## Sr4Zn3HgAs4 in P1
hybrid DFT (HSE06) results
heat of formation: -0.86 eV per atom

## Sr3Ni2Cu2P4 in P-3m1
DFT (r2SCAN) results
n(Ni 3d) per atom summed over filled states: 8.8
DOS-weighted average of E − E_F over occupied Ni 3d states: -2.22 eV
n(Cu 3d) per atom summed over filled states: 9.8
DOS-weighted average of E − E_F over occupied Cu 3d states: -3.39 eV
n(P 3p) per atom summed over filled states: 4.4
DOS-weighted average of E − E_F over occupied P 3p states: -3.36 eV

## cubic NdB6 in No. 221
SCAN results
rigidity modulus μ of the isotropic aggregate: 118 GPa
effective isotropic Young modulus Y: 292 GPa
ν (polycrystalline): 0.236
C11: 492 GPa
C12: 29.9 GPa
C13: 29.9 GPa
expt.: C11 = 469 GPa (single crystal, 200 K, ultrasonic), C12 = 73 GPa (single crystal, 200 K, ultrasonic)

## Ca2NiIrO6 in C2/m
r²SCAN+U results
C44: 53.4 GPa
C55: 72.3 GPa
C66: 31.6 GPa
C15: -7.0 GPa
C25: -15.1 GPa
C35: -22.2 GPa

## alpha-Al4SiC4
DFT (r2SCAN) results
thermal pressure slope ∂P_th/∂T along a at room temperature: 2.2 MPa/K
thermal pressure coefficient along the b axis at room temperature: 2.2 MPa/K
∂P_c/∂T at constant strain at room temperature: 3.0 MPa/K

## monoclinic NbRbCsI6 in No. 5
r²SCAN+rVV10 shifted to the HSE06 gap results
static index of refraction (electronic only): 2.10
optical permittivity ε_opt: 4.40
n(589 nm): 2.58
long-wavelength Δn: 0.065
refractive-index anisotropy at 589 nm: 0.470
direct-transition absorption onset at α = 1 × 10⁴ cm⁻¹: 1.41 eV

## wurtzite MgSe
r²SCAN+rVV10 results
mass-specific isochoric heat capacity at 298 K: 0.443 J/(g K)

## wakefieldite (VYO4), holes
PBEsol on HSE06 bands results
remark: At their thermal speed the carriers would travel less than 0.5 nm between collisions, so transport in bands, which the calculation assumes, doesn't hold
drift mobility μ_a along a at room temperature: 3.5 cm2/V·s
carrier drift mobility in the c direction at room temperature: 1.5 cm2/V·s

## trigonal SnAlSbO6 in No. 163, fluorine on the oxygen site, in the growth limit that most favours this defect
r²SCAN with HSE06 band edges results
defect formation energy at the valence band maximum (q = +1): -2.00 eV
defect formation energy at the valence band maximum (q = 0): 1.53 eV

## monoclinic BiTeSe4 in No. 10
r²SCAN+rVV10 results
average interband ε₂ between 800 and 2500 nm: 5.8

## monoclinic Ag2LiBr3 in No. 9
hybrid DFT (HSE06) results
calculated band-gap energy: 3.22 eV

## Cu2O3 in Cmmm
DFT (r2SCAN) results
remark: may be too low, without LO-TO splitting
upper limit of the phonon spectrum: 752 1/cm

## amorphous Ga2O3, interstitial Li, mean over sites, Fermi level at the valence band's top, against bcc Li
DFT (r2SCAN) results
remark: the same calculation in HSE06 failed its lab check; a learned potential made the glass
defect formation enthalpy in charge state +1: -3.89 eV

## RbLiMnTe2 in I-4m2
r²SCAN+rVV10 shifted to the HSE06 gap results
static index of refraction (electronic only): 2.28
optical permittivity ε_opt: 5.18
n(589 nm): 2.43
long-wavelength Δn: 0.067
refractive-index anisotropy at 589 nm: 0.104
Abbe no.: 9.8

## hexagonal CoK6S4 in No. 186, (11-20) surface, top layer K, then KS
r²SCAN+rVV10 results
calculated E_g(surface): 1.27 eV

## orthorhombic TaScO4 in No. 30, magnesium on the scandium site, in the growth limit that most favours this defect
r²SCAN with HSE06 band edges results
remark: further charges may be stable
defect formation energy at mid-gap: 0.12 eV

## Pt2TiO6 in C2/m
hybrid DFT (HSE06) results
calculated direct band gap: 2.17 eV

## trigonal ordered Cd0.5Zn0.5Se in No. 156, conduction electrons
HSE06+SOC results
highest power factor normalised by the relaxation time at room temperature: 1.4 ×10¹⁰ W/(m K² s)
highest power factor normalised by the relaxation time at 600 K: 3.9 ×10¹⁰ W/(m K² s)
highest power factor normalised by the relaxation time at 900 K: 7.0 ×10¹⁰ W/(m K² s)

## Eu2Co(SO4)2(TeO3)2 in P-1
r²SCAN+U results
Eu-site μ_spin magnitude (incl. SOC): 6.05 μB
Co-site μ_spin magnitude (incl. SOC): 2.44 μB
total spin moment M_spin with spin–orbit coupling (SOC): 14.95 μB per formula unit

## rhombohedral PAt3 in No. 148
rev-vdW-DF2 results
theoretical density: 7.304 g/cm3
average nearest-neighbor distance: 2.768 Å
lattice constant a: 7.179 Å
c lattice constant: 20.20 Å
P-site bond length averaged over the 6 nearest neighbours: 2.917 Å

## rhombohedral WCa3O6 in No. 148, chlorine on the oxygen site, Wyck. 18f, x/a = 0.03, y/b = 0.19, z/c = 0.4
r²SCAN with HSE06 band edges results
remark: further charges may be stable
spectral width of the emission at room temperature (h⁺ capture, initial q = 0): 0.67 eV

## I4/m Nb5Se4(110) on R-3m KLaTe2(10-14)
r²SCAN+rVV10 results
remark: this method failed a lab check: work of separation
work of interfacial separation: 0.60 J/m²

## tetragonal MoScO4Cl in No. 129
DFT (r2SCAN) results
heat of formation: -2.63 eV per atom

## tetragonal Am2BaK2O7 in No. 139
DFT (r2SCAN) results
first-neighbor distance r(Am–O): 1.96 Å
first-neighbor distance r(K–O): 2.64 Å
first-neighbor distance r(Ba–O): 2.94 Å

## hexagonal ZrO in No. 189, (0001) plane strained biaxially by +1%
hybrid DFT (HSE06) results
calculated band-gap energy: 0.00 eV

## trigonal Mo2FeRbO8 in No. 147
r²SCAN+U results
magnetic moment: 0.00 Bohr magnetons per atom

## H2Se in Pbcm
r²SCAN+rVV10 results
mean Bader charge on hydrogen atoms: -0.04 e
mean Bader charge on selenium atoms: 0.07 e

## cubic Ra2LiAtO6 in No. 225
DFT (r2SCAN) results
n(At 6p) per atom summed over filled states: 1.5
centre of gravity of the occupied At 6p states with respect to the top of the valence band: -4.95 eV
n(O 2p) per atom summed over filled states: 5.1
centre of gravity of the occupied O 2p states with respect to the top of the valence band: -1.51 eV

## orthorhombic Ca2TeSeS2 in No. 25
rev-vdW-DF2 results
DOS near E_F (about ±0.2 eV): 0.336 states/eV per atom

## Ti2Cu3 in P4/nmm
DFT (r2SCAN) results
unscreened Drude plasma energy: 3.03 eV
minimum unscreened plasma energy over polarizations: 1.68 eV
lowest plasmon frequency: 14.60 eV
absorptance averaged over the solar spectrum in the opaque limit: 46 %
T_lum (film thickness 10 nm): 21 %
width of the energy range where the principal components of Re ε differ in sign: 0.00 eV

## rhombohedral Cu6Pd in No. 166, (10-17) surface
the study of adsorption in HSE06+D4 (starting from r²SCAN's structures) results
adsorption energy of hydrogen from HSE06 with the D4 dispersion correction: -0.40 eV
adsorption energy E_ads of CO calculated using HSE06 with the D4 dispersion correction: -1.41 eV
HSE06-D4 adsorption energy of H relative to that of CO: 1.02 eV

## monoclinic ordered Mg2.5Zn0.5In in No. 12
DFT (r2SCAN) results
DOS near E_F (about ±0.4 eV): 0.358 states/eV per atom